formula; symmetry; method; result
Y5CuZn4; P4/mmm; DFT-r2SCAN; "principal EFG component V_zz at the Cu site -0.26 ×10²¹ V/m²; Cu quadrupolar asymmetry parameter η_Q 0.00; Cu quadrupolar coupling constant C_Q (absolute value) 1.40 MHz; max. NQR freq. (Cu) 0.701 MHz"
C14H8Se2; P21/c; r²SCAN+rVV10; "principal EFG component V_zz at the Se site -43.5 ×10²¹ V/m²; Se quadrupolar asymmetry parameter η_Q 0.78"
AgAu6Ge; P4/mmm; DFT-r2SCAN; "principal EFG component V_zz at the Ag site 0.52 ×10²¹ V/m²; Ag quadrupolar asymmetry parameter η_Q 0.00; principal EFG component V_zz at the Ge site 1.47 ×10²¹ V/m²; Ge quadrupolar asymmetry parameter η_Q 0.00; Ge quadrupolar coupling constant C_Q (absolute value) 6.96 MHz; max. NQR freq. (Ge) 1.16 MHz"
Ti10Sn6Sb; P-31m; DFT-r2SCAN; "principal EFG component V_zz at the Sn site 10.4 ×10²¹ V/m²; Sn quadrupolar asymmetry parameter η_Q 0.65; principal EFG component V_zz at the Sb site -5.16 ×10²¹ V/m²; Sb quadrupolar asymmetry parameter η_Q 0.00; Sb quadrupolar coupling constant C_Q (absolute value) 67.7 MHz; max. NQR freq. (Sb) 20.3 MHz"
K3InSe3; C2/m; r²SCAN+rVV10; "principal EFG component V_zz at the In site 10.7 ×10²¹ V/m²; In quadrupolar asymmetry parameter η_Q 0.69; In quadrupolar coupling constant C_Q (absolute value) 199 MHz; max. NQR freq. (In) 31.9 MHz"
Ca2Pd2Au; C2/c; DFT-r2SCAN; "principal EFG component V_zz at the Ca site 1.35 ×10²¹ V/m²; Ca quadrupolar asymmetry parameter η_Q 0.33; Ca quadrupolar coupling constant C_Q (absolute value) 1.34 MHz; max. NQR freq. (Ca) 0.283 MHz; principal EFG component V_zz at the Pd site 12.8 ×10²¹ V/m²; Pd quadrupolar asymmetry parameter η_Q 0.60"
CaRh2PdB; P4/mmm; DFT-r2SCAN; "principal EFG component V_zz at the Ca site -0.33 ×10²¹ V/m²; Ca quadrupolar asymmetry parameter η_Q 0.00; Ca quadrupolar coupling constant C_Q (absolute value) 0.329 MHz; max. NQR freq. (Ca) 0.070 MHz; principal EFG component V_zz at the Rh site -5.27 ×10²¹ V/m²; Rh quadrupolar asymmetry parameter η_Q 0.36"
Na4Al3Ge3O12Cl; P-43n; DFT-r2SCAN; "principal EFG component V_zz at the O site 9.05 ×10²¹ V/m²; O quadrupolar asymmetry parameter η_Q 0.27; O quadrupolar coupling constant C_Q (absolute value) 5.60 MHz; max. NQR freq. (O) 1.66 MHz; principal EFG component V_zz at the Cl site 0.00 ×10²¹ V/m²"
SrSn2; P-3m1; DFT-r2SCAN; "principal EFG component V_zz at the Sr site 2.25 ×10²¹ V/m²; Sr quadrupolar asymmetry parameter η_Q 0.00; Sr quadrupolar coupling constant C_Q (absolute value) 16.6 MHz; max. NQR freq. (Sr) 2.76 MHz; principal EFG component V_zz at the Sn site -7.52 ×10²¹ V/m²; Sn quadrupolar asymmetry parameter η_Q 0.00"
potassium strontium carbonate fluoride (KSr(CO3)F); P-6m2; DFT-r2SCAN; "principal EFG component V_zz at the K site -1.92 ×10²¹ V/m²; K quadrupolar asymmetry parameter η_Q 0.00; K quadrupolar coupling constant C_Q (absolute value) 2.79 MHz; max. NQR freq. (K) 1.40 MHz; principal EFG component V_zz at the Sr site -2.68 ×10²¹ V/m²; Sr quadrupolar asymmetry parameter η_Q 0.00"
Nb3N; Pnma; DFT-r2SCAN; "principal EFG component V_zz at the N site -0.88 ×10²¹ V/m²; N quadrupolar asymmetry parameter η_Q 0.11; N quadrupolar coupling constant C_Q (absolute value) 0.437 MHz; max. NQR freq. (N) 0.340 MHz"
Rb2Hg2Te2S; C2/m; r²SCAN+rVV10; "principal EFG component V_zz at the Rb site 4.72 ×10²¹ V/m²; Rb quadrupolar asymmetry parameter η_Q 0.29; Rb quadrupolar coupling constant C_Q (absolute value) 15.2 MHz; max. NQR freq. (Rb) 7.72 MHz; principal EFG component V_zz at the Te site 23.8 ×10²¹ V/m²; Te quadrupolar asymmetry parameter η_Q 0.75"
K2PbPuTe4; P2/m; r²SCAN+rVV10; "principal EFG component V_zz at the Pb site 3.80 ×10²¹ V/m²; Pb quadrupolar asymmetry parameter η_Q 0.29"
Yb2SiO4(CO3); P-1; DFT-r2SCAN; "principal EFG component V_zz at the Si site 1.92 ×10²¹ V/m²; Si quadrupolar asymmetry parameter η_Q 0.40; principal EFG component V_zz at the C site 3.08 ×10²¹ V/m²; C quadrupolar asymmetry parameter η_Q 0.11"
Ti2Fe3Ge; P63/mmc; DFT-r2SCAN; "principal EFG component V_zz at the Ge site -6.01 ×10²¹ V/m²; Ge quadrupolar asymmetry parameter η_Q 0.00; Ge quadrupolar coupling constant C_Q (absolute value) 28.5 MHz; max. NQR freq. (Ge) 4.75 MHz"
ScCo6Si4; P-6m2; DFT-r2SCAN; "principal EFG component V_zz at the Sc site -2.24 ×10²¹ V/m²; Sc quadrupolar asymmetry parameter η_Q 0.00; Sc quadrupolar coupling constant C_Q (absolute value) 11.9 MHz; max. NQR freq. (Sc) 2.55 MHz"